{"formula": "NbMnSi", "sg": "Pnma", "xc": "PBEsol+DMFT at 600 K with a fixed double counting", "magnetic-ion contribution to the states at the poorer edge of the DMFT gap (0 if there is no gap or a wide band sets it) [%]": 0.00}
{"formula": "Fe (110) coating on Nb₂O₅ (110)", "xc": "r2SCAN+rVV10 with HSE06 band edges", "E_c − E_F at the interface [eV]": 0.489}